Calculations on Ge3Si (R3m, #160) with PET-OMAD-S (machine-learned potential) yield a cell volume V (hexagonal axes) of 263.6 Å³ and a number of formula units Z of 3.
Calculations on In5AlP4As2 (P3m1, #156) with HSE yield a cell volume V (12 atoms) of 307.9 Å³.
Calculations on HfCr2 (Fd-3m, #227) with PET-MAD-S 1.6 (machine-learned potential) yield a cell volume V (24 atoms) of 353.7 Å³.
Calculations on CaPbH4 (P-6m2) with PET-MAD-S 1.6 (machine-learned potential) (remark: doubtful: it relaxed to a cell whose proportions differ from the given one's by over 8%) yield a cell volume V of 71.96 Å³ and a number of formula units Z of 1.
Calculations on ZrFe2Ge (Fm-3m, #225) with GGA-PBEsol yield a cell volume V (Z = 4) of 209.2 Å³.
With BEEF-vdW, we obtain for PtNiCu3Al5 (P4mm) a cell volume V of 134.8 Å³, a number of formula units Z of 1 and a volume per atom of 13.48 Å³.
With PET-MAD-S 1.6 (machine-learned potential), we obtain for Sc4N3F3 (C2, #5) a cell volume V of 256.7 Å³ and a number of formula units Z of 2.
With HSE, we obtain for Ti2Ag3 (I4/mmm, #139) a cell volume V (Z = 2) of 174.1 Å³.
With rVV10, we obtain for SrPbCu2O2Te2 (P3m1, #156) a cell volume V of 184.7 Å³ and a number of atoms in the cell of 8.
Calculations on GeSe (P2_13, #198) with r2SCAN+rVV10 yield a cell volume V (8 atoms) of 188.5 Å³ and a volume per atom of 23.56 Å³.
Calculations on In4SbAs2P (P-42m, #111) with GGA-PBE yield a cell volume V (8 atoms) of 241.5 Å³.
With DFT-LDA, we obtain for Cd5S2Se2Te (I-4m2) a cell volume V of 541.6 Å³, a number of formula units Z of 2 and a volume per atom of 27.08 Å³.